Simulation summary

## barium magnesium disilicate (No. 15)
r²SCAN shifted to the HSE06 gap results
photon energy at which the direct absorption coefficient reaches 1 μm⁻¹: 6.74 eV
calculated absorption threshold measured from the band-gap energy: 0.48 eV
photon energy at which the direct absorption coefficient reaches 10 μm⁻¹: 7.49 eV
direct contribution to the absorption coefficient at 589 nm: 0.00 per μm
ideal solar cell efficiency for a 0.5 μm thick absorber with direct absorption only: 0.0 %

## Tl2AsCl5 (I4mm)
r²SCAN+rVV10 shifted to the HSE06 gap results
photon energy at which the direct absorption coefficient reaches 1 μm⁻¹: 4.10 eV
calculated absorption threshold measured from the band-gap energy: 0.15 eV
photon energy at which the direct absorption coefficient reaches 10 μm⁻¹: 4.23 eV
direct contribution to the absorption coefficient at 589 nm: 0.00 per μm
ideal solar cell efficiency for a 0.5 μm thick absorber with direct absorption only: 0.0 %

## Na2BaPbCl6 (No. 146)
r²SCAN shifted to the HSE06 gap with spin–orbit coupling results
photon energy at which the direct absorption coefficient reaches 1 μm⁻¹: 4.60 eV
calculated absorption threshold measured from the band-gap energy: 0.03 eV
photon energy at which the direct absorption coefficient reaches 10 μm⁻¹: 4.62 eV
direct contribution to the absorption coefficient at 589 nm: 0.00 per μm
ideal solar cell efficiency for a 0.5 μm thick absorber with direct absorption only: 0.0 %

## CsBiBe2Br8 (No. 148)
r²SCAN+rVV10 shifted to the HSE06 gap results
photon energy at which the direct absorption coefficient reaches 1 μm⁻¹: 3.80 eV
calculated absorption threshold measured from the band-gap energy: 0.07 eV
photon energy at which the direct absorption coefficient reaches 10 μm⁻¹: 3.81 eV
direct contribution to the absorption coefficient at 589 nm: 0.00 per μm
ideal solar cell efficiency for a 0.5 μm thick absorber with direct absorption only: 0.3 %

## TlBi(SO4)2 (No. 148)
r²SCAN shifted to the HSE06 gap with spin–orbit coupling results
photon energy at which the direct absorption coefficient reaches 1 μm⁻¹: 4.39 eV
calculated absorption threshold measured from the band-gap energy: 0.00 eV
photon energy at which the direct absorption coefficient reaches 10 μm⁻¹: 4.52 eV
direct contribution to the absorption coefficient at 589 nm: 0.00 per μm
ideal solar cell efficiency for a 0.5 μm thick absorber with direct absorption only: 0.0 %

## Sr4O(SeO3)Se2 (No. 6)
r²SCAN shifted to the HSE06 gap results
photon energy at which the direct absorption coefficient reaches 1 μm⁻¹: 3.72 eV
calculated absorption threshold measured from the band-gap energy: 0.37 eV
photon energy at which the direct absorption coefficient reaches 10 μm⁻¹: 4.07 eV
direct contribution to the absorption coefficient at 589 nm: 0.00 per μm
ideal solar cell efficiency for a 0.5 μm thick absorber with direct absorption only: 0.8 %

## Li4BiCuO6 (No. 5)
r²SCAN shifted to the HSE06 gap results
photon energy at which the direct absorption coefficient reaches 1 μm⁻¹: 2.97 eV
calculated absorption threshold measured from the band-gap energy: 0.05 eV
photon energy at which the direct absorption coefficient reaches 10 μm⁻¹: 3.10 eV
direct contribution to the absorption coefficient at 589 nm: 0.00 per μm
ideal solar cell efficiency for a 0.5 μm thick absorber with direct absorption only: 4.6 %

## Cu2CoBr4 (No. 121)
r²SCAN+U+rVV10 shifted to the HSE06 gap results
photon energy at which the direct absorption coefficient reaches 1 μm⁻¹: 2.89 eV
calculated absorption threshold measured from the band-gap energy: 0.13 eV
photon energy at which the direct absorption coefficient reaches 10 μm⁻¹: 2.96 eV
direct contribution to the absorption coefficient at 589 nm: 0.00 per μm
ideal solar cell efficiency for a 0.5 μm thick absorber with direct absorption only: 5.7 %

## C10H21NO3 (P21)
r²SCAN+rVV10 shifted to the HSE06 gap results
photon energy at which the direct absorption coefficient reaches 1 μm⁻¹: 6.83 eV
calculated absorption threshold measured from the band-gap energy: 0.19 eV
photon energy at which the direct absorption coefficient reaches 10 μm⁻¹: 8.58 eV
direct contribution to the absorption coefficient at 589 nm: 0.00 per μm
ideal solar cell efficiency for a 0.5 μm thick absorber with direct absorption only: 0.0 %

## InGaThCl6 (No. 163)
r²SCAN+rVV10 shifted to the HSE06 gap results
photon energy at which the direct absorption coefficient reaches 1 μm⁻¹: 4.57 eV
calculated absorption threshold measured from the band-gap energy: 0.33 eV
photon energy at which the direct absorption coefficient reaches 10 μm⁻¹: 4.85 eV
direct contribution to the absorption coefficient at 589 nm: 0.00 per μm
ideal solar cell efficiency for a 0.5 μm thick absorber with direct absorption only: 0.0 %

## CdTaO3F (No. 11)
r²SCAN shifted to the HSE06 gap results
photon energy at which the direct absorption coefficient reaches 1 μm⁻¹: 5.98 eV
calculated absorption threshold measured from the band-gap energy: 0.51 eV
photon energy at which the direct absorption coefficient reaches 10 μm⁻¹: 6.35 eV
direct contribution to the absorption coefficient at 589 nm: 0.00 per μm
ideal solar cell efficiency for a 0.5 μm thick absorber with direct absorption only: 0.0 %

## La3MnGa5O14 (No. 150)
r²SCAN+U shifted to the HSE06 gap results
photon energy at which the direct absorption coefficient reaches 1 μm⁻¹: 4.23 eV
calculated absorption threshold measured from the band-gap energy: 0.04 eV
photon energy at which the direct absorption coefficient reaches 10 μm⁻¹: 4.23 eV
direct contribution to the absorption coefficient at 589 nm: 0.00 per μm
ideal solar cell efficiency for a 0.5 μm thick absorber with direct absorption only: 0.0 %